First-principles data

## wurtzite MgTe in #186
PET-OMAD-S+D3(BJ) (machine-learned potential) results
unit cell volume: 128.2 Å³
number of formula units Z: 2

## C1 Ge8 Si7 in #8
GFN1-xTB (tight binding) results
unit cell volume (32 atoms): 683.8 Å³